crystal  symmetry  case  method  remark  result
Tb₄Si₂O₇S₃  I4₁/amd  -  r2SCAN shifted to the HSE06 gap  -  refractive index at 589 nm (across c) 2.23; refractive index at 589 nm (along c) 2.24
beta-Sr₂GeN₂  -  n-type conduction  r2SCAN with spin–orbit coupling  The undoped crystal's own electrons and holes change the coefficient by 10 μV/K or more up to 10²⁰ per cm³ at 300 K, up to 10²⁰ at 600 K and up to 10²⁰ at 900 K, and the second set's often at heavier doping and lower temperature too. Those values hang on the overlap, and on giving electrons and holes the same relaxation time. r2SCAN can close a real gap. HSE06 gives these bands a gap of 0.01 eV  Seebeck coefficient at 300 K (doping 1e+18 per cm³) -11 μV/K; Seebeck coefficient at 300 K (doping 1e+19 per cm³) -22 μV/K; Seebeck coefficient at 300 K (doping 1e+20 per cm³) -80 μV/K; Seebeck coefficient at 300 K (doping 1e+21 per cm³) -21 μV/K
tetragonal Mo₂B(001)/SiO₂(001) (I-42d) interface  -  -  r2SCAN+rVV10 with HSE06 band edges  this method failed a lab check: a barrier's change between two metals on one substrate  electron barrier 3.14 eV; hole barrier 4.69 eV
LaIrIn₄Ga  P4/mmm  Mössbauer signal from 193Ir nuclei  r²SCAN  -  isomer shift against Ir metal (Ir) -0.57 mm/s
ScPdZn₂  Fm-3m  -  r²SCAN  -  colour CIELAB (L*) 77; colour CIELAB (a*) 6; colour CIELAB (b*) 17; colour CIELAB (C*) 18
C₆H₁₈O₈P₂Zn  C2/c  -  r2SCAN+rVV10  -  elastic constant (C44) 13.3 GPa; elastic constant (C55) 28.9 GPa; elastic constant (C66) 4.0 GPa; elastic constant (C15) 11.4 GPa; elastic constant (C25) 4.0 GPa; elastic constant (C35) 30.0 GPa
KLaGeS4  P21  -  r2SCAN+rVV10  -  elastic constant (C46) -0.5 GPa
monoclinic Nb₂Se₃(10-1) with a fcc Rh(111) overlayer  -  -  r2SCAN+rVV10  -  work of separation 1.82 J/m²; shortest distance across 2.38 Å; contact potential 0.390 eV
MnAgZn₂  Fm-3m  -  r²SCAN  -  site moments (Mn) 3.97 μB; site moments (Zn) -0.04 μB
alpha-quartz SiO2  P3221  Al on Si's site next to interstitial K  HSE  the host may rearrange around Al_Si–K_i(-2); some electrons of Al_Si–K_i(-2) may be the host's own  transition level above valence band (0/-2) 7.21 eV; transition level below conduction band (0/-2) 0.57 eV
Mg₄ZnGa₅  P4/mmm  -  r²SCAN  -  colour CIELAB (L*) 90; colour CIELAB (a*) 11; colour CIELAB (b*) 4; colour CIELAB (C*) 12
Mg₅Co₆Al  Immm  -  MACE-MPA-0 (machine-learned potential)  -  lowest optical phonon at the zone centre (negative if imaginary) 30.29 cm⁻¹
K4Pu3ZrS8  R-3m  -  r2SCAN+rVV10  -  states at the Fermi level per eV per atom of its element (Pu 6d) 0.30; states at the Fermi level per eV per atom of its element (Pu 5f) 1.94; states at the Fermi level per eV per atom of its element (Zr 4d) 0.97; states at the Fermi level per eV per atom of its element (S 3p) 0.046
BaHfAu₂Ga₂  P-6m2  -  r2SCAN+rVV10  -  formation energy -0.67 eV per atom
C₁₀H₁₄O  Cmc2₁  -  r2SCAN+rVV10  -  nearest neighbours (C–H) 1.09 Å; nearest neighbours (C–O) 1.22 Å
HfTi₂Mo  P4/mmm  -  r²SCAN  -  nearest neighbours (Ti–Mo) 2.70 Å; nearest neighbours (Hf–Ti) 3.02 Å